zinc blende AlSb was studied in GW (G0W0 from LDA), where its calculated band gap equals 1.6 eV. When it is measured, the band gap is 1.6 eV (zincblende, 0 K).

Within GW (G0W0 from r2SCAN), trigonal NaRbAsH in P3m1, trigonal is found to have a calculated band gap of 2.2 eV.

Within HSE06@PBE, cubic AgRb₃Br₄ in Pm3̄m, cubic is found to have a calculated band gap of 2.8 eV.

orthorhombic HfBaSe₃ in Pnma, orthorhombic was studied in G0W0 with spin-orbit coupling, where its calculated band gap equals 1.4 eV.